Simulation summary

TaZn [Fd-3m] | r2SCAN | volume of the conventional unit cell: 1499 Å³ | number of formula units Z: 48
ScTi4N5 [R-3m] | r2SCAN | volume of the conventional unit cell (hexagonal axes): 293.7 Å³ | number of atoms in the cell: 30 | volume per atom: 9.790 Å³
Ca5AuZn4 [P4/mmm] | r2SCAN | volume of the conventional unit cell: 241.9 Å³ | number of atoms in the cell: 10 | volume per atom: 24.19 Å³
La2GaTe [Cmcm] | BEEF-vdW | volume of the conventional unit cell: 509.8 Å³ | number of formula units Z: 4 | volume per atom: 31.86 Å³